Calculated properties

## SrCaFeO4 (I4mm)
r2SCAN+U results
field gradient Vzz (Sr): -3.51 ×10²¹ V/m²
field gradient's asymmetry (Sr): 0.00
quadrupole coupling size (Sr): 25.9 MHz
highest NQR line (Sr): 4.32 MHz
field gradient Vzz (Ca): -1.73 ×10²¹ V/m²
field gradient's asymmetry (Ca): 0.00

## monoclinic ordered Ta0.25Nb0.75VO5 (Pm, No. 6)
DFT (r2SCAN) results
energy above hull: 0.0 meV/atom
cohesive energy: 6.42 eV/atom
density: 3.54 g/cm³
formation energy with spin-orbit coupling: -2.746 eV/atom

## tetragonal BaZn4 (I4/mmm, No. 139)
DFT (r2SCAN) results
plasma frequency: 4.92 eV
rms Fermi velocity: 5.96 ×10⁵ m/s
resistivity times mean free path: 13.7 ×10⁻¹⁶ Ω m²
lowest plasma frequency: 4.38 eV
highest plasma frequency: 5.17 eV
resistivity times mean free path along best axis: 12.2 ×10⁻¹⁶ Ω m²

## Y8As4PSe3 (R-3m)
DFT (r2SCAN) results
electrons per atom (filled shells, Y 4d): 2.0
electrons per atom (filled shells, As 4s): 1.5
band centre from the Fermi level (filled shells, As 4s): -11.37 eV
electrons per atom (filled shells, As 4p): 4.0
band centre from the Fermi level (filled shells, As 4p): -3.23 eV
electrons per atom (filled shells, P 3p): 4.0

## tetragonal Ba4BiClTe2 (I4/mmm, No. 139)
r2SCAN+rVV10 shifted to the HSE06 gap results
refractive index at 589 nm (across c): 2.81
refractive index at 589 nm (along c): 2.62

## orthorhombic BaCeCuSe3 (Cmcm, No. 63)
r2SCAN+rVV10 results
electron mass (along a): 0.44 m_e
electron mass (along b): 0.81 m_e
electron mass (along c): 1.1 m_e

## Zr(10-11) deposited on hexagonal MoTe2(0001)
r2SCAN+rVV10 results
shortest distance across: 2.85 Å
interface dipole: -0.518 eV

## trigonal S2Se4Ti3 (P3m1, No. 156)
optB88-vdW results
density of states within about 0.2 eV of the Fermi level: 0.257 states/eV per atom

## Sr3Fe2IrO9 (C2/m)
r2SCAN+U results
nearest neighbours (Fe–O): 1.89 Å
nearest neighbours (Ir–O): 1.91 Å
nearest neighbours (Sr–O): 2.56 Å

## Bi4P2S3 (P-3m1), on the lattice of Bi4As2S3
r2SCAN+D3(BJ) results
remark: without LO-TO splitting
highest zone-center phonon frequency: 268 cm-1

## rhombohedral Br4RaSr (R-3m, No. 166)
r2SCAN+rVV10 results
hole mass (harmonic mean over directions): 1.104 m_e

## monoclinic Ge4Ni7Y3 (C2/m, No. 12)
DFT (r2SCAN) results
unscreened plasma energy of free electrons: 2.91 eV
least unscreened plasma energy over polarisations: 2.33 eV
lowest plasmon: 16.29 eV
plasmonic quality −ε1/ε2 at 633 nm: 0.11
sunlight absorbed by an opaque piece: 42 %
daylight through a 10 nm film: 28 %

## cubic Ca3Ga4Rh4 (I-43m, No. 217)
DFT (r2SCAN) results
plasma frequency: 1.83 eV
rms Fermi velocity: 3.00 ×10⁵ m/s
resistivity times mean free path: 48.5 ×10⁻¹⁶ Ω m²

## rhombohedral AgInTe2 (R3m, No. 160), temperature: 300, bands: hse06, doping: 20
Boltzmann transport with scattering in proportion to the density of states (r2SCAN's bands fitted to HSE06's, with spin-orbit coupling) results
Seebeck coefficient with 10²⁰ electrons per cm³ at 300 K, with scattering in proportion to the density of states: -122 μV/K
Seebeck coefficient with 10²⁰ holes per cm³ at 300 K, with scattering in proportion to the density of states: 33 μV/K

## Re2TcO6 (P-31m)
DFT (r2SCAN) results
energy above competing phases: 36 meV/atom

## cubic AgBa2O6Ta (Fm-3m, No. 225), T = 300 K
DFT (r2SCAN) results
lattice thermal conductivity: 4.8 W/(m K)
isotopically pure lattice thermal conductivity: 4.8 W/(m K)
lattice thermal conductivity in 100 nm grains: 3.8 W/(m K)
lattice thermal diffusivity: 2.0 mm²/s
isochoric heat capacity: 2.46 MJ/(m³ K)
heat capacity weighted anharmonic linewidth percent of frequency: 2.5

## BaZr4(AsO4)6 (R-3)
DFT (r2SCAN) results
bulk modulus: 48 GPa

## trigonal Ba2Co2F11 (P32, No. 145)
r2SCAN+U results
energy above hull: 137 meV/atom
density: 4.32 g/cm³

## monoclinic AuNaSe2 (P21/c, No. 14), (010) facet, 12.5 Å thin film
vdW-DF-cx results
surface ionization energy: 4.6 eV

## Tb2Ru3Ge5 (Ibam)
DFT (r2SCAN) results
bulk modulus: 148 GPa

## orthorhombic AgTeTl (Pnma, No. 62)
r2SCAN+rVV10 results
rms displacement at 298 K (Tl, a): 0.186 Å
rms displacement at 298 K (Tl, b): 0.173 Å
rms displacement at 298 K (Tl, c): 0.173 Å
rms displacement at 298 K (Ag, a): 0.235 Å
rms displacement at 298 K (Ag, b): 0.161 Å
rms displacement at 298 K (Ag, c): 0.176 Å

## cubic Fr2I6Sn (Fm-3m, No. 225)
r2SCAN+rVV10 results
bulk modulus: 14 GPa

## Gd3O4 (I4/mmm)
DFT (r2SCAN) results
volume: 16 Å³/atom

## CsCeS2F (P21/m)
r2SCAN+rVV10 results
shear modulus: 9.4 GPa
Young's modulus: 25.4 GPa
Poisson ratio: 0.35
density: 3.98 g/cm³
hydrostatic bulk modulus: 25.7 GPa
universal anisotropy index: 4.1